Calculated properties

Pd2Pt2S3Se (P-4m2) was studied in r2SCAN, where its average Bader volume per Pd atom equals 19.4 Å^3, its average Bader volume per Pt atom equals 20.8 Å^3, its average Bader volume per Se atom equals 21.8 Å^3 and its average Bader volume per S atom equals 17.7 Å^3.